Computed values

WGeSi (P4/mmm, #123) was studied in r²SCAN, where its unit cell volume (Z = 2) equals 85.34 Å³ and its volume per atom equals 14.22 Å³.
Au4In3Sb (Pmm2, #25) was studied in BLYP, where its volume of the unit cell (8 atoms) equals 199.9 Å³.
zinc-blende InBi was studied in PET-OMat-S (machine-learned potential), where its volume of the conventional unit cell (Z = 4) equals 323.3 Å³.
Ba4Bi2O9 (P-1) was studied in r²SCAN, where its cell volume (30 atoms) equals 525.9 Å³.
Within r²SCAN, HfFe4P2 (P42/mnm, #136) is found to have a unit-cell volume (14 atoms) of 177.1 Å³.
cubic perovskite RbPaO3 was studied in r²SCAN, where its volume of the conventional unit cell equals 84.15 Å³, its number of formula units Z equals 1 and its volume per atom equals 16.83 Å³.
Within r2SCAN+U, MnVF4 (Cmmm, #65) is found to have a cell volume (Z = 2) of 154.4 Å³.
Within PET-OMat-S (machine-learned potential), V3SnGe5 (C2) is found to have a conventional cell volume of 283.1 Å³ and a number of atoms in the cell of 18.